Task: estimate the r²SCAN result for Ag<sub>2</sub>CdGeTeSe<sub>3</sub> (space group Cm).
Answer: average nearest-neighbor distance around Te (CN = 4) 2.748 Å and average nearest-neighbor distance around Se (CN = 4) 2.593 Å